{"formula": "K₂MnCl₂F₄", "sg": "#139", "xc": "r2SCAN+U", "electron effective mass m_n* (density of states) [m₀]": 2.0, "electron effective density of states (Nc) at room temperature [cm^-3]": 7.1e+19, "energy difference from the first conduction band to the next with the same spin [eV]": 1.01, "separation between the spin-up and spin-down conduction band minima [eV]": 1.70, "hole effective mass [m₀]": 8.4, "hole density-of-states effective mass [m₀]": 7.4}
{"formula": "La3AsO3", "sg": "C2/m", "xc": "r2SCAN meta-GGA", "electron effective mass m_n* (density of states) [m₀]": 1.4, "electron effective density of states (Nc) at room temperature [cm^-3]": 4.1e+19, "energy difference between the first and second conduction bands [eV]": 0.02, "hole effective mass [m₀]": 0.52, "hole density-of-states effective mass [m₀]": 1.9, "effective density of states at the valence band edge at room temperature [cm^-3]": 6.6e+19}